{"formula": "cubic Ni7Cu", "sg": "#225", "xc": "PET-OMat-S (machine-learned potential)", "E_form [eV/atom]": 0.0}
{"formula": "monoclinic Zr2V4Sn3C3", "sg": "#15", "xc": "DFT (r2SCAN)", "E_form [eV/atom]": -0.5}